crystal	symmetry	functional	remark	result
CdCu2S3SiTe	Pmn2_1	r²SCAN	-	cell volume V (Z = 2) 338.7 Å³; volume per atom 21.17 Å³
Ba4Bi2O	I4mm	GGA-PBEsol	-	cell volume V 507.6 Å³; number of atoms in the cell 14; volume per atom 36.25 Å³
BaIrRhSi2	I-4m2	GGA-PBEsol	-	cell volume V (10 atoms) 196.5 Å³
BrCl3INb	P2_1	r²SCAN+rVV10	-	cell volume V (Z = 2) 386.3 Å³
CrHf2Zn	P4/mmm	SCAN	-	cell volume V 67.08 Å³; number of formula units Z 1
CS2 (carbon disulfide)	Pnma	r²SCAN+D3(BJ)	-	cell volume V 311.5 Å³; number of atoms in the cell 12
Cu2Mg2O5Zn	Imm2	TM	doubtful: the cell isn't fully relaxed	cell volume V (Z = 2) 233.8 Å³
Cu2O4Si	I4_1/a	BEEF-vdW	-	cell volume V (Z = 4) 332.4 Å³; volume per atom 11.87 Å³